r²SCAN run on orthorhombic La3Co3Al (Cmcm) finished: PDOS(E_F) of lanthanum 5d orbitals per eV per atom of La = 0.58, PDOS(E_F) of lanthanum 4f orbitals per eV per atom of La = 0.073, PDOS(E_F) of cobalt 3d orbitals per eV per atom of Co = 0.48, PDOS(E_F) of aluminum 3p orbitals per eV per atom of Al = 0.48
r²SCAN run on monoclinic Sr2FeGeN (P2_1/m) finished: PDOS(E_F) of strontium 4d orbitals per eV per atom of Sr = 0.094, PDOS(E_F) of iron 3d orbitals per eV per atom of Fe = 0.18, PDOS(E_F) of germanium 4s orbitals per eV per atom of Ge = 0.010, PDOS(E_F) of germanium 4p orbitals per eV per atom of Ge = 0.30, PDOS(E_F) of nitrogen 2p orbitals per eV per atom of N = 0.13
r²SCAN run on Pd4Au4Bi (I4/mmm) finished: PDOS(E_F) of palladium 4d orbitals per eV per atom of Pd = 0.29, PDOS(E_F) of gold 5d orbitals per eV per atom of Au = 0.10, PDOS(E_F) of bismuth 6s orbitals per eV per atom of Bi = 0.060, PDOS(E_F) of bismuth 6p orbitals per eV per atom of Bi = 0.52
r²SCAN run on tetragonal Fe3Ni12Pt (P4/mmm) finished: PDOS(E_F) of iron 3d orbitals per eV per atom of Fe = 0.29, PDOS(E_F) of nickel 3d orbitals per eV per atom of Ni = 0.73, PDOS(E_F) of platinum 5d orbitals per eV per atom of Pt = 0.80
r2SCAN+rVV10 run on rhombohedral AgTeSe (R3m) finished: PDOS(E_F) of silver 4d orbitals per eV per atom of Ag = 0.15, PDOS(E_F) of tellurium 5s orbitals per eV per atom of Te = 0.011, PDOS(E_F) of tellurium 5p orbitals per eV per atom of Te = 0.74, PDOS(E_F) of selenium 4p orbitals per eV per atom of Se = 0.41
r²SCAN run on monoclinic Hf2CoGa (P2_1/m) finished: PDOS(E_F) of hafnium 5d orbitals per eV per atom of Hf = 0.60, PDOS(E_F) of cobalt 3d orbitals per eV per atom of Co = 0.40, PDOS(E_F) of gallium 4s orbitals per eV per atom of Ga = 0.020, PDOS(E_F) of gallium 4p orbitals per eV per atom of Ga = 0.21
r²SCAN run on orthorhombic W2FeB2 (Immm) finished: PDOS(E_F) of tungsten 5d orbitals per eV per atom of W = 0.48, PDOS(E_F) of iron 3d orbitals per eV per atom of Fe = 0.87, PDOS(E_F) of boron 2p orbitals per eV per atom of B = 0.074
r²SCAN run on Nb2Cr4Ge3C3 (C2/c) finished: PDOS(E_F) of niobium 4d orbitals per eV per atom of Nb = 0.74, PDOS(E_F) of chromium 3d orbitals per eV per atom of Cr = 0.93, PDOS(E_F) of germanium 4s orbitals per eV per atom of Ge = 0.023, PDOS(E_F) of germanium 4p orbitals per eV per atom of Ge = 0.14, PDOS(E_F) of carbon 2p orbitals per eV per atom of C = 0.082
r²SCAN run on SrNi2P (R-3m) finished: PDOS(E_F) of strontium 4d orbitals per eV per atom of Sr = 0.26, PDOS(E_F) of nickel 3d orbitals per eV per atom of Ni = 0.58, PDOS(E_F) of phosphorus 3p orbitals per eV per atom of P = 0.33
r²SCAN run on MgZrCoRh (F-43m) finished: PDOS(E_F) of zirconium 4d orbitals per eV per atom of Zr = 0.50, PDOS(E_F) of cobalt 3d orbitals per eV per atom of Co = 0.28, PDOS(E_F) of rhodium 4d orbitals per eV per atom of Rh = 0.25
r²SCAN run on tetragonal NbV5Sn2 (P-4m2) finished: PDOS(E_F) of niobium 4d orbitals per eV per atom of Nb = 0.89, PDOS(E_F) of vanadium 3d orbitals per eV per atom of V = 0.92, PDOS(E_F) of tin 5s orbitals per eV per atom of Sn = 0.015, PDOS(E_F) of tin 5p orbitals per eV per atom of Sn = 0.16
r²SCAN run on Ca4Ag2Sn (R-3m) finished: PDOS(E_F) of calcium 3d orbitals per eV per atom of Ca = 0.26, PDOS(E_F) of silver 4d orbitals per eV per atom of Ag = 0.015, PDOS(E_F) of tin 5s orbitals per eV per atom of Sn = 0.022, PDOS(E_F) of tin 5p orbitals per eV per atom of Sn = 0.13